Computed values

When La₃InTh₂N₄ (P6₃/mmc) is calculated with DFT-r2SCAN, the cell volume V (Z = 2) is 417.8 Å³.
When Au₄Ti₁₁N₈ (R-3m) is calculated with DFT-r2SCAN, the cell volume V (hexagonal axes, Z = 3) is 818.3 Å³.
We ran DFT-r2SCAN on apatite-type Pb₅(PO₄)₃Br and found that its cell volume V is 652.7 Å³ and its number of atoms in the cell is 42.
We ran MACE-MPA-0+D3(BJ) (machine-learned potential) on Ag₂CdSiSe₄ (Pmn2₁) and found that its cell volume V is 405.8 Å³, its number of atoms in the cell is 16 and its volume per atom is 25.36 Å³.